Simulation summary

We ran HSE on N2H8VOF4 (100) [#33] (outermost layer a half layer of H, subsurface NH2 (out of NH2V), O, 2 F (out of HF2), H (out of HF2), V (out of NH2V), H, H, a half layer of H and H, from the bulk band edges) and found that its surface ionization energy is 6.39 eV.